Calculated properties

| compound | symmetry | theory | average volume per atom [Å^3/atom] |
|---|---|---|---|
| Cr2HoKO8 | P-3m1 | r2SCAN meta-GGA | 17.3 |